Simulation summary

formula; symmetry; system; functional; remark; result
Cr2GeO4F2; Pnma; -; r2SCAN+U; -; distance to the next valence band of its spin 0.00 eV
Hg2ZnTe3; Cc; -; HSE06 + spin-orbit coupling; -; "undoped conductivity over relaxation time (best conducting, 300 K) 0.00072 ×10¹⁸ per Ω m s; undoped conductivity over relaxation time (best conducting, 600 K) 0.071 ×10¹⁸ per Ω m s; undoped conductivity over relaxation time (best conducting, 900 K) 0.39 ×10¹⁸ per Ω m s; undoped conductivity over relaxation time (second, 300 K) 0.00070 ×10¹⁸ per Ω m s; undoped conductivity over relaxation time (second, 600 K) 0.070 ×10¹⁸ per Ω m s; undoped conductivity over relaxation time (second, 900 K) 0.38 ×10¹⁸ per Ω m s"
AuAgPd2; Imma; -; r2SCAN; -; states at Fermi level with spin-orbit coupling 0.50 per eV per atom
ilmenite-type LiAsO3; R-3; -; r2SCAN; -; "mean Bader charge (Li) 0.91 e; mean Bader charge (As) 2.87 e; mean Bader charge (O) -1.26 e"
NiWZr2; P4/mmm; -; r2SCAN; -; "width of hyperbolic range 0.00 eV; mean interband ε2 from 800 to 2500 nm 46"
β-Ga2O3; C2/m; Zn_Ga–Al_Ga complex; HSE06; -; "net spin moment (charge +1) 2 μB; net spin moment (charge 0) 1 μB; net spin moment (charge -1) 0 μB"
AlZnPS; R3m; -; PBEsol; without LO-TO splitting; highest zone-center phonon 453 cm-1
GaIn3La4; P4/mmm; -; r2SCAN; -; "field gradient Vzz (Ga) 0.33 ×10²¹ V/m²; field gradient's asymmetry (Ga) 0.00; quadrupole coupling size (Ga) 1.35 MHz; highest NQR line (Ga) 0.675 MHz"
La2AgCu; Amm2; -; MACE-MPA-0 (machine-learned potential); -; formation energy -0.20 eV/atom
Sc2TeSe; R-3m; -; r2SCAN; -; formation energy -1.55 eV/atom
Ir2Ni; Immm; -; r2SCAN; -; "interband ε2 (3 eV) 16; interband ε2 (5 eV) 6.7"
VSc2C3; Pbam; -; r2SCAN; -; "elastic constant (C11) 363 GPa; elastic constant (C12) 83.8 GPa; elastic constant (C13) 130 GPa; elastic constant (C22) 365 GPa; elastic constant (C23) 116 GPa; elastic constant (C33) 317 GPa"
PtY6P2S3; C2/m; -; r2SCAN; -; "states at the Fermi level per eV per atom of its element (Y 4d) 0.73; states at the Fermi level per eV per atom of its element (Pt 5d) 0.11; states at the Fermi level per eV per atom of its element (P 3p) 0.077; states at the Fermi level per eV per atom of its element (S 3p) 0.069"
Zr2S; P6_3/mmc; +0.75% [0001] uniaxial strain; LDA; -; lowest optical phonon at the zone centre (negative if imaginary) 76.20 cm⁻¹
Y5GeTe5; C2/m; -; r2SCAN+rVV10; -; "band centre from the Fermi level (filled shells, Te 5s) -11.97 eV; electrons per atom (filled shells, Te 5p) 4.6; band centre from the Fermi level (filled shells, Te 5p) -3.58 eV"
CuCaSrSi3; Fmmm; -; r2SCAN; -; states at the Fermi level 0.13 per eV per atom
NaCaAs; Pnma; -; r2SCAN shifted to the HSE06 gap; -; "theoretical onset above band gap 0.07 eV; onset of direct absorption at 10 per μm 2.42 eV; direct absorption at 589 nm 2.1 per μm; efficiency of an ideal solar cell 0.5 μm thick by direct absorption 23.8 %"
NbSeCl3; P2/c; S_Cl defect, 4g (0.25, 0.05, 0.8); r2SCAN+rVV10 with HSE06 band edges; -; "transition level above valence band (0/-1) 0.95 eV; transition level below conduction band (0/-1) 0.86 eV"
NiS2; P6_3mc; -2.4% [11-20] uniaxial strain; r2SCAN+D3(BJ); -; "density of states within about 0.2 eV of the Fermi level 0.296 states/eV per atom; energy relative to the unstrained cell 4.908 meV/atom; uniaxial stress, positive in tension -4.077 GPa"
amorphous HfO2 covered by AlRu; -; -; r2SCAN with HSE06 band edges; "a learned potential made the glass; doubtful"; hole barrier 4.073 eV
Ca2CrF6; P42/mnm; -; r2SCAN+U; -; "gap slope with pressure -4.3 meV/GPa; theoretical gap slope with log volume 0.34 eV; theoretical least direct gap slope with log volume 0.34 eV; log moment slope with log volume 0.01; hydrostatic bulk modulus 79.4 GPa"
Bi3P; R3m; -; r2SCAN+rVV10; -; states at the Fermi level 0.094 per eV per atom
olivine-type Mn2SiSe4; -; -; r2SCAN; -; bulk modulus 52 GPa
Ni4LaSi; Cmmm; -; r2SCAN; -; "plasma energy 3.9 eV; root mean square Fermi speed 0.35 ×10⁶ m/s; states of both spins at Fermi level 0.67 per eV per atom; electron phonon coupling lambda 0.35; transport electron phonon coupling 0.37; phonon energy below which half of the transport coupling lies 18 meV"